MnGd3O7 (Cmcm)
functional: r²SCAN
volume: 12 Å³ per atom

Zr8O7Se8S (R3)
functional: r2SCANh
volume: 17 Å³ per atom

AgScV2O7 (C2), electrons
functional: HSE06 + spin-orbit coupling
Seebeck coefficient at 600 K (doping 1e+18 per cm³): -764 μV/K
Seebeck coefficient at 600 K (doping 1e+19 per cm³): -566 μV/K
Seebeck coefficient at 600 K (doping 1e+20 per cm³): -369 μV/K
Seebeck coefficient at 600 K (doping 1e+21 per cm³): -181 μV/K

Y2Rh5Ge2Bi (P4/mbm)
functional: r²SCAN
electrons per atom (filled shells, Y 4d): 2.0
band centre from the Fermi level (filled shells, Y 4d): -3.19 eV
electrons per atom (filled shells, Rh 4d): 8.4
band centre from the Fermi level (filled shells, Rh 4d): -2.89 eV
electrons per atom (filled shells, Ge 4s): 1.3
band centre from the Fermi level (filled shells, Ge 4s): -10.25 eV

Al3MnSc4 (Pmmm)
functional: r²SCAN
elastic constant (C11): 100 GPa
elastic constant (C12): 64.2 GPa
elastic constant (C13): 63.9 GPa
elastic constant (C22): 171 GPa
elastic constant (C23): -2.0 GPa
elastic constant (C33): 167 GPa

UK2O4 (I4/mmm)
functional: r²SCAN
magnetic moment: 0.0 μB per atom

Sr2Sc2(B2O5)(BO3)2 (P-1), interstitial O, in the growth that favours it most
functional: r2SCAN with HSE06 band edges
remark: further charges may be stable
formation energy with Fermi level at valence band top (charge 0): 2.61 eV
formation energy with Fermi level at valence band top (charge -1): 4.78 eV
formation energy with Fermi level at valence band top (charge -2): 7.10 eV

IrRu2La5 (I4/mcm)
functional: r²SCAN
formation energy: -0.4 eV per atom

Zn2YCa (Fm-3m)
functional: LDA
density of states within about 0.2 eV of the Fermi level: 0.643 states/eV per atom
mean Fermi velocity: 4.663 10⁵ m/s

La3Ni3Bi (P63/m)
functional: r²SCAN
unscreened plasma energy of free electrons: 2.61 eV
least unscreened plasma energy over polarisations: 1.65 eV
lowest plasmon: 12.21 eV
sunlight absorbed by an opaque piece: 47 %
daylight through a 10 nm film: 24 %
width of hyperbolic range: 0.00 eV

IrMnHf2 (Fm-3m)
functional: r²SCAN
shear modulus: 104 GPa
Young's modulus: 265 GPa
Poisson ratio: 0.28
density: 15.2 g/cm³
hydrostatic bulk modulus: 203 GPa
universal anisotropy index: 0.23

tetragonal GeO2(100)/cubic SrS(100) heterointerface
functional: r2SCAN+rVV10 with HSE06 band edges
valence offset (film less substrate): -1.50 eV
conduction offset (film less substrate): -1.17 eV